| crystal | space group | method | result |
|---|---|---|---|
| Th2NbB6C3 | P6/mmm | DFT-r2SCAN | closest B–C contact distance 1.52 Å; closest Nb–B contact distance 2.50 Å; closest Th–C contact distance 2.59 Å |
| orthorhombic Sm$_{2}$UN$_{4}$ | Pbam | DFT-r2SCAN | closest U–N contact distance 2.05 Å; closest Sm–N contact distance 2.40 Å |